Simulation summary

Calculations on CrSnO4 (11-1) (P21/c) (outermost layer O, subsurface O and Cr2Sn2O4) with r2SCAN yield an electron work function of 5.92 eV.